{"formula": "A-type Dy2O3", "case": "F_O center, 2d site at (1/3, 2/3, 0.65), at the chemical potential limit minimizing the defect formation energy", "xc": "r2SCAN with HSE06 band edges", "formation energy at the VBM for charge state +1 [eV]": -3.87}